DFT results

PBE+U predicts that Cr6O16SSr4 (space group C2) has a volume of the unit cell of 943.9 Å³ and a number of atoms in the cell of 54.
GGA-PBEsol predicts that CdHgSe3Zn (space group P3m1) has a volume of the unit cell (Z = 1) of 159.0 Å³.
r2SCAN+rVV10 gives Br3ISc2 (space group C2/m) a volume of the unit cell of 685.2 Å³ and a number of formula units Z of 4.
OFR2 predicts that CrN2NbW2 (space group P4mm) has a volume of the unit cell (Z = 1) of 68.57 Å³ and a volume per atom of 11.43 Å³.
GGA-PBEsol gives PbPd7 (space group Fm-3m) a volume of the unit cell (32 atoms) of 494.8 Å³.
r²SCAN gives F10FrLu3 (space group P3m1) a volume of the unit cell of 235.5 Å³, a number of formula units Z of 1 and a volume per atom of 16.82 Å³.
SCAN gives Sc3O (space group P-3m1) a volume of the unit cell (Z = 4) of 302.4 Å³.
r²SCAN gives Ag3Ba2Cd (space group Imm2) a volume of the unit cell (12 atoms) of 370.3 Å³ and a volume per atom of 30.86 Å³.